Simulation summary

With r2SCAN meta-GGA, we obtain for orthorhombic erbium cobalt germanide (ErCoGe) in Pnma, #62 a C11 of 191 GPa, a C12 of 41.5 GPa, a C13 of 61.5 GPa, a C22 of 212 GPa, a C23 of 77.3 GPa and a C33 of 147 GPa.

With r2SCAN meta-GGA, we obtain for orthorhombic SbO(AsO4) in P2_12_12_1, #19 (remark: signs depend on the cell's orientation) a d14 coefficient for second-harmonic generation of 0.43 pm/V.

Calculations on alpha-CdSO4(100) with r²SCAN+rVV10 yield a surface formation energy of 0.64 J m⁻².

With r2SCAN meta-GGA, we obtain for tetragonal Ho-Mg-Sn compound HoMgSn in I4/mmm, #139 a density of states at the Fermi energy including spin-orbit interaction of 0.32 per eV per atom.